DFT results

1. GeLa6Sn2 (Amm2, #38): DFT-r2SCAN plasma frequency 1.96 eV, rms Fermi velocity 2.60 ×10⁵ m/s, resistivity times mean free path 35.7 ×10⁻¹⁶ Ω m², lowest plasma frequency 1.93 eV, highest plasma frequency 1.99 eV, resistivity times mean free path along best axis 33.6 ×10⁻¹⁶ Ω m²
2. NiRh2S2 (Ibam): DFT-r2SCAN plasma frequency 1.44 eV, rms Fermi velocity 2.21 ×10⁵ m/s, resistivity times mean free path 55.7 ×10⁻¹⁶ Ω m², lowest plasma frequency 1.27 eV, highest plasma frequency 1.59 eV, resistivity times mean free path along best axis 45.3 ×10⁻¹⁶ Ω m²
3. Hf2P3Y (P-3m1, #164): DFT-r2SCAN plasma frequency 4.68 eV, rms Fermi velocity 7.37 ×10⁵ m/s, resistivity times mean free path 17.2 ×10⁻¹⁶ Ω m², lowest plasma frequency 3.93 eV, highest plasma frequency 5.01 eV, resistivity times mean free path along best axis 15.2 ×10⁻¹⁶ Ω m²
4. BaMgPdSn2 (P4/nmm, #129): DFT-r2SCAN plasma frequency 4.11 eV, rms Fermi velocity 6.22 ×10⁵ m/s, resistivity times mean free path 19.0 ×10⁻¹⁶ Ω m², lowest plasma frequency 2.92 eV, highest plasma frequency 4.59 eV, resistivity times mean free path along best axis 15.2 ×10⁻¹⁶ Ω m²
5. Ti4V2Ga3C3 (C2/c): DFT-r2SCAN plasma frequency 2.31 eV, rms Fermi velocity 2.40 ×10⁵ m/s, resistivity times mean free path 25.4 ×10⁻¹⁶ Ω m², lowest plasma frequency 1.91 eV, highest plasma frequency 2.53 eV, resistivity times mean free path along best axis 23.3 ×10⁻¹⁶ Ω m²
6. AuBaPdSr (F-43m, #216): DFT-r2SCAN plasma frequency 4.28 eV, rms Fermi velocity 5.95 ×10⁵ m/s, resistivity times mean free path 17.0 ×10⁻¹⁶ Ω m²
7. Zr8In2C3N3 (P-3m1): DFT-r2SCAN plasma frequency 2.59 eV, rms Fermi velocity 4.16 ×10⁵ m/s, resistivity times mean free path 31.5 ×10⁻¹⁶ Ω m², lowest plasma frequency 1.68 eV, highest plasma frequency 2.95 eV, resistivity times mean free path along best axis 24.9 ×10⁻¹⁶ Ω m²
8. PtSe2Ti6 (P-62m, #189): DFT-r2SCAN plasma frequency 2.74 eV, rms Fermi velocity 3.16 ×10⁵ m/s, resistivity times mean free path 21.3 ×10⁻¹⁶ Ω m², lowest plasma frequency 1.62 eV, highest plasma frequency 4.16 eV, resistivity times mean free path along best axis 9.60 ×10⁻¹⁶ Ω m²
9. Ba3O9OsY2 (P-3m1, #164): DFT-r2SCAN plasma frequency 1.10 eV, rms Fermi velocity 1.34 ×10⁵ m/s, resistivity times mean free path 58.4 ×10⁻¹⁶ Ω m², lowest plasma frequency 0.62 eV, highest plasma frequency 1.27 eV, resistivity times mean free path along best axis 44.6 ×10⁻¹⁶ Ω m²
10. Mg2Rh3Y (P-3m1, #164): DFT-r2SCAN plasma frequency 4.51 eV, rms Fermi velocity 5.18 ×10⁵ m/s, resistivity times mean free path 13.3 ×10⁻¹⁶ Ω m², lowest plasma frequency 4.42 eV, highest plasma frequency 4.56 eV, resistivity times mean free path along best axis 13.0 ×10⁻¹⁶ Ω m²
11. Ti7WN8 (Fm-3m): DFT-r2SCAN plasma frequency 5.97 eV, rms Fermi velocity 5.42 ×10⁵ m/s, resistivity times mean free path 7.94 ×10⁻¹⁶ Ω m²
12. AuCu6Zn5 (Immm, #71): DFT-r2SCAN plasma frequency 7.75 eV, rms Fermi velocity 11.0 ×10⁵ m/s, resistivity times mean free path 9.39 ×10⁻¹⁶ Ω m², lowest plasma frequency 7.29 eV, highest plasma frequency 8.40 eV, resistivity times mean free path along best axis 8.20 ×10⁻¹⁶ Ω m²